Simulation summary

Ca$_2$(Se$_2$O$_5$)(SeO$_3$) in P-1, no. 2, lithium in an interstitial position
functional: r2SCAN with HSE06 band edges
remark: further charges may be stable
PL FWHM (300 K, hole capture, initial charge 0): 0.78 eV

TlGaO$_3$ in P6$_3$/mmc, no. 194
functional: DFT-r2SCAN
remark: with spin-orbit coupling
signed distance to the hull of all other phases (positive above): 31 meV atom⁻¹

cubic Mg$_3$N$_2$, substitutional lithium on the magnesium site
functional: r2SCAN with HSE06 band edges
remark: further charges may be stable
ZPL (e⁻ capture at q = 0): 1.88 eV
Franck–Condon shift for electron capture at charge 0: 0.47 eV
average vibrational quantum for electron capture by a centre of charge 0: 62 meV
S (Huang–Rhys, lower bound) for e⁻ capture at q = 0: 7.5
classical activation energy for non-radiative electron capture by a centre of charge 0: 1.07 eV
peak emission energy E$_{em}$ for electron capture at charge 0 (if radiative): 1.41 eV

downeyite (SeO$_2$), temp. 300 K
functional: r2SCAN+rVV10
third- to second-order force ratio F$_3$/F$_2$ in percent at classical thermal displacements: 15
four-phonon scattering as a percentage of all scattering of heat-carrying phonons: 18
percent of lattice heat conduction due to interband phonon tunneling: 13

delafossite AgAlO$_2$ in R-3m, no. 166, uniaxial strain ε = -0.75% along [1-100]
functional: DFT-PBEsol
energy difference ΔE with respect to the unstrained lattice: 0.607 meV atom⁻¹
uniaxial stress σ (positive in tension): -2.075 GPa

Ca$_2$PdGa$_6$ in P-3m1, no. 164
functional: DFT-r2SCAN
(ρλ)_max (worst transport axis): 14.0 ×10⁻¹⁶ Ω m²

Bi$_2$WO$_6$ in Aea2, no. 41
functional: r2SCANh
calculated E$_{gap}$: 3.43 eV

4H-SiC in P63mc, Be on Si's site
functional: DFT-HSE06
charge-state transition level (0/-) referenced to the VBM: 0.35 eV
charge-state transition level (0/-) under the CBM: 2.79 eV
charge-state transition level (-/2-) referenced to the VBM: 1.13 eV
charge-state transition level (-/2-) under the CBM: 2.01 eV
expt.: SiC (6H, P63mc): defect level above the valence band 0.6 eV (for Be, acceptor, deep Be centres with adjacent C vacancy), defect level above the valence band 320 meV (for Be, acceptor), defect level above the valence band 600 meV, or 0.6 eV (for Be, 300 to 1000 K, acceptor, second of two levels, Hall data); SiC (phase not stated): defect level above the valence band 0.42 eV (for Be, Hall mobility, acceptor, one of two levels of double acceptor, simplified analysis, Hall measurements)

I-4 Ni3P(110) on I4/mmm Ca4As2O(001)
functional: r2SCAN+rVV10
remark: this method failed a lab check: work of separation
interface separation energy: 1.35 J m-2

In2KO2Rb in Cm
functional: DFT-r2SCAN
E above hull: 45 meV atom⁻¹
crystal binding energy relative to isolated atoms: 3.26 eV per atom
crystallographic density D$_x$: 4.44 g cm⁻³

SrRhPtSi$_2$ in I-4m2, no. 119
functional: DFT-r2SCAN
absorptive part of the interband relative permittivity at 3 eV: 10
absorptive part of the interband relative permittivity at 5 eV: 5.1

MnNpSe$_4$ in P2/m, no. 10
functional: r2SCAN+rVV10
cell volume per atom: 25.3 A^3/atom

chalcopyrite CdSiAs2 in I-42d, start: r²SCAN, carriers: holes
functional: G0W0 from r2SCAN, with spin-orbit coupling where it matters, at 300 K
m*$_{DOS}$ (holes, G0W0): 0.29 m0

Ag3BiF8 in P2
functional: DFT-r2SCAN
remark: has imaginary modes; without LO-TO splitting
top zone-centre optical mode: 437 cm-1

AlSiP$_3$ in Pnma, no. 62, hole self-trapping
functional: DFT-r2SCAN
remark: no self-trapped carrier was found
self-trapping energy E$_{ST}$: 0.00 eV

RbPbNpCl$_6$ in P-31c, no. 163
functional: r2SCAN+rVV10
magnetic moment: 0.44 μ_B/atom

Sr2PtRuO6 in C2/m
functional: DFT-r2SCAN
formation energy: -1.84 eV per atom

(100) Ba$_4$YCo$_3$O$_{12}$ surface in C2/m, no. 12, O termination above Ba
functional: DFT-r2SCAN
surface energy per unit area: 0.90 J m-2

K2ZrGe2O7 in C2/c, Ge on Zr's site
functional: DFT-HSE06
charge-state transition level (+/0) referenced to the VBM: 0.95 eV
charge-state transition level (+/0) under the CBM: 4.99 eV

ZnCuP$_2$O$_7$ in P1, no. 1
functional: HISS
calculated E$_{gap}$: 4.85 eV

SrAt$_2$ in P-3m1, no. 164
functional: r2SCAN+SOC
r²SCAN bandgap including SOC: 2.67 eV

SrRhCl$_6$ in R-3m, no. 166
functional: DFT-PBEsol
remark: doubtful
spin polarization near E$_F$: -73.74 %

BaCa2Ag in Immm
functional: DFT-r2SCAN
average Bader volume of Ba: 36.7 Å3
average Bader volume of Ca: 33.2 Å3
average Bader volume of Ag: 51.2 Å3

Na$_4$GeO$_4$ in P-1, no. 2, substitutional carbon on the oxygen site, 2i site at (0.35, 0.85, 0.93)
functional: r2SCAN with HSE06 band edges
charge-state transition level (0/-) referenced to the VBM: 3.90 eV
charge-state transition level (0/-) under the CBM: 0.76 eV